Computed values

Hf₂GaSb₃ in P-4m2
functional: derived from r2SCAN+rVV10, and from the RPA on the lowest face (on RPBE's orbitals, with r2SCAN+rVV10's relaxation)
product of shear modulus and interatomic spacing divided by the surface energy in the random phase approximation: 18.5